DFT results

| compound | space group | functional | result |
|---|---|---|---|
| Ca2Pd2Pb | Immm, #71 | r2SCAN meta-GGA | volume of the unit cell (Z = 2) 234.6 Å³ |
| SnPbSeTe | Pmn21, #31 | r2SCAN+rVV10 | volume of the conventional unit cell (8 atoms) 246.6 Å³; volume per atom 30.82 Å³ |
| zircon-type scandium phosphate | I41/amd, #141 | r2SCAN meta-GGA | unit cell volume (24 atoms) 251.6 Å³ |
| Sc2HfAu3 | Cmmm | r2SCAN meta-GGA | cell volume V (Z = 2) 233.2 Å³ |
| wurtzite indium arsenide | - | AM05 | unit cell volume 113.6 Å³; number of atoms in the cell 4 |
| HfTa4Mo | P-1, #2 | HSE06 hybrid DFT | unit cell volume 109.8 Å³; number of atoms in the cell 6 |
| CuZn2GeSe4 | I-42m | r2SCAN meta-GGA | unit cell volume (16 atoms) 372.0 Å³ |
| HgPbSe2 | P3m1, #156 | MACE-MPA-0 (machine-learned potential) | unit cell volume (4 atoms) 144.3 Å³; volume per atom 36.07 Å³ |
| LaSeCl | Pnma, #62 | r2SCAN meta-GGA | cell volume (Z = 4) 305.5 Å³ |
| CeCo2Ga2 | I4/mmm, #139 | PET-OMat-S (machine-learned potential) | volume of the unit cell 167.0 Å³; number of atoms in the cell 10 |
| zinc-blende SiGe | F-43m | optB88-vdW | conventional cell volume 174.9 Å³; number of formula units Z 4 |
| Nd2Zn3Ge6 | Cmcm, #63 | r2SCAN meta-GGA | cell volume V (Z = 4) 865.9 Å³ |